Simulation summary

We ran r²SCAN on monoclinic Ge₃SiSr₃ [C2/m] and found that its reflectance dip wavelength is 530 nm and its reflectance at the local minimum of the reflection spectrum is 41 %.
We ran r²SCAN on CaRh4Ge2 [P42/mnm] and found that its reflectance dip wavelength is 670 nm and its reflectance at the local minimum of the reflection spectrum is 57 %.
We ran r²SCAN on cubic La-Zn compound LaZn₂ [Fd3̄m] and found that its reflectance dip wavelength is 700 nm and its reflectance at the local minimum of the reflection spectrum is 63 %.
When monoclinic SScSe [P2₁] is calculated with r²SCAN, the reflectance dip wavelength is 650 nm and the reflectance at the local minimum of the reflection spectrum is 23 %.
When cubic Pd-Au-Zn-Al compound PdAuZnAl [F4̄3m] is calculated with r²SCAN, the reflectance dip wavelength is 530 nm and the reflectance at the local minimum of the reflection spectrum is 18 %.
We ran r²SCAN on hexagonal Y-Hg compound YHg₂ [P6/mmm] and found that its reflectance dip wavelength is 460 nm and its reflectance at the local minimum of the reflection spectrum is 44 %.
We ran r²SCAN on orthorhombic Ir-Zn-Sn compound Ir₂ZnSn₂ [Immm] and found that its reflectance dip wavelength is 410 nm and its reflectance at the local minimum of the reflection spectrum is 37 %.
We ran r²SCAN on orthorhombic La-Sn compound LaSn [Cmcm] and found that its reflectance dip wavelength is 500 nm and its reflectance at the local minimum of the reflection spectrum is 42 %.
We ran r²SCAN on trigonal scandium zirconium nitride ScZr₂N₃ [P3̄m1] and found that its reflectance dip wavelength is 410 nm and its reflectance at the local minimum of the reflection spectrum is 9 %.
We ran r²SCAN on cubic titanium vanadium nitride Ti₃VN [Pm3̄m] and found that its reflectance dip wavelength is 500 nm and its reflectance at the local minimum of the reflection spectrum is 47 %.
We ran r²SCAN on AcAu2In2 [I4/mmm] and found that its reflectance dip wavelength is 510 nm and its reflectance at the local minimum of the reflection spectrum is 49 %.
We ran r²SCAN on HfTiPt6 [P4/mmm] and found that its reflectance dip wavelength is 410 nm and its reflectance at the local minimum of the reflection spectrum is 58 %.
We ran r²SCAN on orthorhombic barium copper arsenide BaCu₅As₃ [Cmcm] and found that its reflectance dip wavelength is 750 nm and its reflectance at the local minimum of the reflection spectrum is 32 %.
We ran r²SCAN on CaYMgAl [F-43m] and found that its reflectance dip wavelength is 740 nm and its reflectance at the local minimum of the reflection spectrum is 51 %.
When NdBi [Fm-3m] is calculated with r²SCAN+rVV10, the reflectance dip wavelength is 630 nm and the reflectance at the local minimum of the reflection spectrum is 40 %.
When Zr3Te2S4 [P3m1] is calculated with r²SCAN+rVV10, the reflectance dip wavelength is 520 nm and the reflectance at the local minimum of the reflection spectrum is 28 %.